r²SCAN predicts that thortveitite-type Sc2Ge2O7 (space group C2/m) has a field gradient Vzz (Sc) of 3.07 ×10²¹ V/m², a field gradient's asymmetry (Sc) of 0.83, a quadrupole coupling size (Sc) of 16.3 MHz, a highest NQR line (Sc) of 3.23 MHz, a field gradient Vzz (Ge) of 5.33 ×10²¹ V/m² and a field gradient's asymmetry (Ge) of 0.09.
r²SCAN gives Cr2RhIr (space group #65) a field gradient Vzz (Cr) of -1.64 ×10²¹ V/m², a field gradient's asymmetry (Cr) of 0.48, a quadrupole coupling size (Cr) of 5.94 MHz, a highest NQR line (Cr) of 3.08 MHz, a field gradient Vzz (Rh) of 3.28 ×10²¹ V/m² and a field gradient's asymmetry (Rh) of 0.95.